* monoclinic Ga$_{2}$B$_{4}$N$_{3}$P$_{3}$ in Cm, monoclinic: PET-OMAD-S (machine-learned potential) volume of the unit cell 323.4 Å³, number of atoms in the cell 24
* monoclinic Rb$_{3}$Nb$_{2}$AsSe$_{11}$ in Cc, monoclinic: r²SCAN0 conventional cell volume 2065 Å³, number of formula units Z 4
* BaCeAg2O4 in C2/m: r2SCAN unit-cell volume 318.2 Å³, number of formula units Z 2
* rhombohedral In$_{3}$Al$_{2}$P$_{3}$As$_{2}$ in R3m, rhombohedral: PBE unit cell volume (hexagonal axes) 757.5 Å³, number of atoms in the cell 30
* orthorhombic Nb$_{7}$B$_{6}$C$_{3}$ in Cmmm, orthorhombic: r2SCAN unit cell volume (32 atoms) 337.6 Å³, volume per atom 10.55 Å³
* TaNb5N6 in P3m1: r2SCAN unit cell volume 157.2 Å³, number of atoms in the cell 12, volume per atom 13.10 Å³
* monoclinic WMnB$_{8}$ in P2/m, monoclinic: SevenNet-l3i5 (machine-learned potential) unit-cell volume 81.61 Å³, number of formula units Z 1, volume per atom 8.161 Å³
* monoclinic Ni$_{3}$GeSe$_{4}$ in Pc, monoclinic: PBEsol unit cell volume (Z = 2) 308.3 Å³
* orthorhombic Na$_{2}$CoO$_{3}$ in Cmc2$_{1}$, orthorhombic: PBE unit cell volume 349.4 Å³, number of formula units Z 4, volume per atom 14.56 Å³
* tetragonal Cu$_{2}$CdSnO$_{4}$ in I4mm, tetragonal: rev-vdW-DF2 unit cell volume 202.7 Å³, number of formula units Z 2
* tetragonal yttrium tetraboride in P4/mbm, tetragonal: LDA cell volume V (20 atoms) 195.0 Å³
* Li3Sr3H7I2 in P4mm: PBEsol unit cell volume (15 atoms) 272.7 Å³
* cubic KBaHgBi in F$\bar{4}$3m, cubic: SevenNet-l3i5 (machine-learned potential) conventional cell volume 626.4 Å³, number of formula units Z 4
* monoclinic ZrTiS$_{3}$Se in Cm, monoclinic: r²SCAN+D3(BJ) unit cell volume 259.9 Å³, number of formula units Z 2
* hexagonal TaFeB in P$\bar{6}$2m, hexagonal: MACE-MPA-0 (machine-learned potential) cell volume 98.73 Å³, number of atoms in the cell 9, volume per atom 10.97 Å³
* tetragonal CsAgCl$_{2}$ in P4/nmm, tetragonal: PBEsol volume of the conventional unit cell (Z = 2) 240.0 Å³, volume per atom 30.00 Å³
* monoclinic InGa$_{6}$P$_{4}$Sb$_{3}$ in Cm, monoclinic: r²SCAN+D3(BJ)-ATM conventional cell volume 673.5 Å³, number of formula units Z 2
* tetragonal CsLiMgTe$_{2}$ in I$\bar{4}$m2, tetragonal: PET-MAD-S 1.6+D3(BJ) (machine-learned potential) unit cell volume 327.1 Å³, number of atoms in the cell 10
* monoclinic CuHg$_{2}$GaTe$_{3}$S in Cm, monoclinic: optPBE-vdW cell volume V 484.2 Å³, number of formula units Z 2
* triclinic AlPTe$_{2}$Se$_{2}$ in P1, triclinic: MACE-MPA-0 (machine-learned potential) volume of the conventional unit cell 188.2 Å³, number of formula units Z 1
* monoclinic NbSe$_{4}$ in C2/c, monoclinic: r2SCAN unit-cell volume (20 atoms) 521.6 Å³, volume per atom 26.08 Å³
* CuBiO2 in C2/m: r²SCAN+rVV10 volume of the conventional unit cell (Z = 4) 269.0 Å³
* tetragonal LiCa$_{2}$PSe in P4/mmm, tetragonal: PBEsol unit cell volume 127.4 Å³, number of formula units Z 1, volume per atom 25.48 Å³
* tetragonal Cs$_{2}$SrCaAs$_{2}$ in P$\bar{4}$m2, tetragonal: PBEsol volume of the conventional unit cell 226.4 Å³, number of formula units Z 1